Calculated properties

Rb3NpO4(OH)2·H2O in P21/c / DFT-r2SCAN / m*h,a 7.4 m_e / m*h,b 24 m_e
Ba5Ru2O9(O2) in C2/c / DFT-r2SCAN / m*h,b 7.5 m_e / hole band mass in a direction inclined at 4° to [100] 19 m_e
C14H10FN3O in P-1 / r²SCAN+rVV10 / hole effective mass mh* at 6° from [001] 2.6 m_e / hole effective mass at 9° from the a* axis 9.1 m_e / hole mass 8° off the (010) normal 26 m_e
Cs2LaTbS4 in P2/m / r²SCAN+rVV10 / hole band mass in a direction inclined at 5° to [100] 0.84 m_e / m*h,b 1.1 m_e / effective mass of holes at 5° to the ab-plane normal 3.6 m_e
C7H18N2O6 in P21 / r²SCAN+rVV10 / hole band mass in a direction inclined at 4° to [100] 48 m_e / m*h,b 50 m_e
AcSI in R-3m / r²SCAN+rVV10 / effective mass of holes in the a–b plane 2.0 m_e / hole mass parallel to the c-axis 0.91 m_e
CsGdZnTe2Se in Cmcm / r²SCAN+rVV10 / m*h,a 0.20 m_e / m*h,b 2.1 m_e / hole mass parallel to the c-axis 16 m_e
Tl2USb2S6 in P-1 / r²SCAN+rVV10 / mh* at 26° from [1−10] 11 m_e / mh* at 20° from [01−1] 44 m_e